Simulation summary

orthorhombic Ba4 O1 P2 [Cmce], Ba 3d5/2 core-level photoemission by HSE06 hybrid DFT → E_B referred to the valence-band maximum (VBM) 775.25 eV
trigonal Au7 La2 Zn12 [P-3] by r2SCAN meta-GGA → average Bader volume of La 22.3 Å^3, average Bader volume of Au 24.6 Å^3, average Bader volume of Zn 14.4 Å^3
cubic In2 N1 Ni6 [Fm-3m] by vdW-DF3-opt1 → N(E) within ~0.4 eV of E_F 0.617 states/eV per atom
Au(001) on Ta-ended Ta2N(0001) (ε-Fe2N structure) by r2SCAN+rVV10 → interfacial work of separation 4.35 J/m², effective work of adhesion min(W_sep, 2γ_metal) 2.79 J/m², equilibrium wetting angle θ_eq 0 degrees, metal–substrate distance 2.10 Å
trigonal Cr1 N4 Ru1 V2 [P3m1], -3.6% strain along the [1-100] axis, no transverse cell relaxation by r2SCAN-L → N(E) within ~0.2 eV of E_F 0.594 states/eV per atom
Ir3ZnIn2 [P4/mmm] by r2SCAN meta-GGA → Ir–Zn nearest-neighbor distance 2.65 Å, Ir–In nearest-neighbor distance 2.76 Å
tetragonal Cu1 Ge4 La2 Rh3 [P-4m2] by r2SCAN meta-GGA → small-sphere absorption in water over the 400–700 nm range 24 μm²/μm³, small-sphere absorption in water over the 700–1350 nm range 6.1 μm²/μm³
ZrPt2Au [I4/mmm] by r2SCAN meta-GGA → B_0 213 GPa
Zn3Mo2O9 [P21/m] by HSE06 hybrid DFT → calculated minimum direct band gap 4.57 eV, calculated energy gap including spin-orbit interaction 4.49 eV
orthorhombic Ge2 Pd3 Si1 Ti3 [Imm2] by SevenNet-l3i5 (machine-learned potential) → B_0 132 GPa
Sr2GeP2 [P21/c] by r2SCAN+rVV10 → Ge–P nearest-neighbor distance 2.28 Å, Sr–P nearest-neighbor distance 3.02 Å
triclinic C18H14Br4 [P-1] by r2SCAN+rVV10 → average net Bader charge per C atom -0.03 e, average net Bader charge per H atom 0.06 e, average net Bader charge per Br atom -0.06 e